Rb5As2Br2 (Cmce) | HSE06 | highest As on-site moment magnitude within atom-centered spheres: 0.15 μB
K2CdFeF6 (I4/mmm) | HSE06 | highest Fe on-site moment magnitude within atom-centered spheres: 3.44 μB
Pb3TcO6 (Cmc21) | HSE06 | highest Tc on-site moment magnitude within atom-centered spheres: 0.42 μB
Ni(BF4)F (C2/c) | HSE06 | highest Ni on-site moment magnitude within atom-centered spheres: 1.75 μB
cubic lanthanum orthochromite | HSE06 | highest Cr on-site moment magnitude within atom-centered spheres: 2.35 μB; vs experimental value: LaCrO3 (orthorhombic perovskite, Pnma): ordered moment 2.5 μB (for Cr, neutron diffraction)
NaCeSn2Br8 (P2/m) | HSE06 | highest Ce on-site moment magnitude within atom-centered spheres: 0.99 μB
BaCuO2(O2) (P-1) | HSE06 | highest O on-site moment magnitude within atom-centered spheres: 0.35 μB
SrCa3Mn2O8 (P4mm) | HSE06 | highest Mn on-site moment magnitude within atom-centered spheres: 2.53 μB
Fr2RbNiF6 (I4/mmm) | HSE06 | highest Ni on-site moment magnitude within atom-centered spheres: 0.85 μB
TiVI6 (P-31m) | HSE06 | highest V on-site moment magnitude within atom-centered spheres: 2.51 μB
ordered Sc3Se0.5S1.5 (P21/m) | HSE06 | highest Sc on-site moment magnitude within atom-centered spheres: 0.14 μB
AlTi2VO6 (P1) | HSE06 | highest V on-site moment magnitude within atom-centered spheres: 2.02 μB | highest Ti on-site moment magnitude within atom-centered spheres: 0.62 μB